Simulation summary

Compound	Symmetry	Method	Remark	Result
Li₃MoO₃F₃	R3, no. 146	BEEF-vdW	-	conventional cell volume (hexagonal axes, Z = 3) 323.2 Å³
Ce3TiP5	P63/mcm	GGA-PBE	-	conventional cell volume (18 atoms) 349.2 Å³
Cu4Mn7O16	C2221	r²SCAN	-	conventional cell volume (108 atoms) 1104 Å³
BaAgGe	Pmma	r²SCAN	-	conventional cell volume 173.8 Å³; number of atoms in the cell 6
SrMgB₂O₅	P2₁/c, no. 14	r²SCAN	-	conventional cell volume 775.4 Å³; number of formula units Z 8
Co5GaC2	Immm	r²SCAN	not the ground state; doubtful: it relaxed to a cell whose proportions differ from the given one's by over 8%	conventional cell volume 152.4 Å³; number of atoms in the cell 16
Heusler LiAg2Sn	Fm-3m	revTPSS	-	conventional cell volume 279.6 Å³; number of atoms in the cell 16
CuAlI4	I-4	PET-OMAD-S+D3(BJ) (machine-learned potential)	-	conventional cell volume 378.9 Å³; number of formula units Z 2